Crystal; Symmetry; Method; Result
calcium indium arsenide Ca₅In₂As₆; #55; r²SCAN+rVV10; "mean Ca Bader volume 14.3 Å³; mean In Bader volume 22.2 Å³; mean As Bader volume 34.9 Å³"
Sr₄BiAsO; #107; r²SCAN+rVV10; "mean Sr Bader volume 20.5 Å³; mean Bi Bader volume 59.0 Å³; mean As Bader volume 48.2 Å³; mean O Bader volume 17.0 Å³"
lanthanum platinum copper silicide LaPtCuSi₂; #119; r²SCAN; "mean La Bader volume 20.3 Å³; mean Pt Bader volume 22.7 Å³; mean Cu Bader volume 13.7 Å³; mean Si Bader volume 15.9 Å³"
sodium silver fluoride Na₄AgF₅; #71; r²SCAN; "mean Na Bader volume 7.9 Å³; mean Ag Bader volume 18.5 Å³; mean F Bader volume 15.6 Å³"
Y-Cu-Ag compound YCuAg; #12; r²SCAN; "mean Y Bader volume 16.3 Å³; mean Cu Bader volume 18.9 Å³; mean Ag Bader volume 23.7 Å³"
Mg-Zr-Sn compound Mg₁₄ZrSn; #187; r²SCAN; "mean Mg Bader volume 16.2 Å³; mean Zr Bader volume 75.8 Å³; mean Sn Bader volume 53.5 Å³"
Sc-Mg-Zn compound Sc₃MgZn₂; #123; r²SCAN; "mean Sc Bader volume 14.0 Å³; mean Mg Bader volume 23.2 Å³; mean Zn Bader volume 27.7 Å³"
potassium silver gold hydride K₂AgAuH₆; #139; r²SCAN; "mean K Bader volume 20.6 Å³; mean Ag Bader volume 24.4 Å³; mean Au Bader volume 25.6 Å³; mean H Bader volume 8.7 Å³"